Calculated properties

Rh2CuInB [P4/mmm] was studied in DFT (r2SCAN), where its product of resistivity and electron mean free path along the least favourable axis equals 21.5 ×10⁻¹⁶ Ω m².

Within DFT (r2SCAN), Hf2TiRh9 intermetallic [P4/mmm] is found to have a product of resistivity and electron mean free path along the least favourable axis of 9.76 ×10⁻¹⁶ Ω m².

Within DFT (r2SCAN), Sc4Mg3In intermetallic [R-3m] is found to have a product of resistivity and electron mean free path along the least favourable axis of 18.1 ×10⁻¹⁶ Ω m².

Pt3As2 (platinum arsenide) [Ibam] was studied in DFT (r2SCAN), where its product of resistivity and electron mean free path along the least favourable axis equals 27.7 ×10⁻¹⁶ Ω m².